DFT results

r2SCAN+rVV10 gives La4AgSe2S (P2/m) a G-modulus of 28.5 GPa, an E of 75.3 GPa, a Poisson's ratio of 0.32, a crystal density of 6.32 g cm⁻³, a K of 70.0 GPa and a universal elastic anisotropy index of 1.7.
DFT (r2SCAN) gives the (100) surface of MnPt3O6 (Cmmm) (ending in half a plane of Pt over 2 O) a surface energy σ of 1.78 J/m².
DFT (r2SCAN) gives PdPt6Cu (P4/mmm) a G-modulus of 78.1 GPa, an E of 212 GPa, a Poisson's ratio of 0.36, a crystal density of 18.8 g cm⁻³, a K of 249 GPa and a universal elastic anisotropy index of 0.40.
DFT (r2SCAN) predicts that ZnMn2S4 (Fd-3m) has a DOS at EF of 0.43 per eV per atom.
hybrid DFT (HSE06) gives a pair made of a B dopant on a C site and an Al dopant on a Si site in 3C-SiC (F-43m) an Eb for EF at midgap (isolated defects minus complex) of -0.12 eV and an Eb for EF at the CBM (isolated defects minus complex) of -1.03 eV.
DFT (r2SCAN) predicts that CaMg2Zn9 (R-3m) has a phonon energy at which the cumulative resistivity at 77 K reaches 50% of its total of 13 meV.
DFT (r2SCAN) gives La2IrAu3Ge4 (P4mm) a mean Bader charge on lanthanum atoms of 1.64 e, a mean Bader charge on iridium atoms of -1.25 e, a mean Bader charge on gold atoms of -0.84 e and a mean Bader charge on germanium atoms of 0.12 e.
DFT (r2SCAN) gives SrInF5 (C2/c) a G-modulus of 23.1 GPa, an E of 62.0 GPa, a Poisson's ratio of 0.34, a crystal density of 3.96 g cm⁻³, a K of 66.1 GPa and a universal elastic anisotropy index of 7.8.
r2SCAN+U predicts that Ca2MgCr2O8·2H2O (P-1) has a mh* at 20° from [110] of 3.7 m_e, a mh at 16° to [001] of 11 m_e and a mh* at 9° from [1−10] of 28 m_e.
r2SCAN+rVV10 gives GePH4Cl3 (R3m) a crystal density of 2.19 g cm⁻³, an E_hull (compound itself excluded from the hull) of 4 meV atom⁻¹ and an atomization energy per atom of 2.85 eV atom⁻¹.
DFT (r2SCAN) predicts that Y4Mg3Ag10 (Cmce) has a DOS at EF of 0.53 per eV per atom.
hybrid DFT (HSE06) predicts that Mg2SiO4 (Fddd) has a calculated minimum direct band gap of 6.193 eV. Measurements on Mg2SiO4 (forsterite, Pnma) find an optical gap of 7.5 eV (single crystal, onset of absorption, possibly excitonic, band gap may be higher, optical transmission).
DFT (r2SCAN) predicts that YPdAgSi2 (I-4m2) has a zz component of the Si electric-field-gradient tensor in its principal axis system of -0.15 ×10²¹ V/m² and a quadrupole asymmetry parameter for silicon of 0.69.
r2SCAN+U predicts that perovskite DyVO3 has an average volume per atom of 11.2 Å³/atom.
SCAN predicts that monoclinic MoO2 (P21/c) has an E_f of -2.12 eV atom⁻¹. Measurements on it find a formation enthalpy of -587.3 kJ/mol, or -2.029 eV/atom (monoclinic, 298 K).
r2SCAN with HSE06 band edges gives a H interstitial in ZnP2S6 (C2/c) (defect formation energy minimized over growth conditions) a defect formation energy at the valence band maximum (q = +1) of -0.30 eV, a defect formation energy at the valence band maximum (q = 0) of 1.77 eV and a defect formation energy at the valence band maximum (q = -1) of 2.43 eV.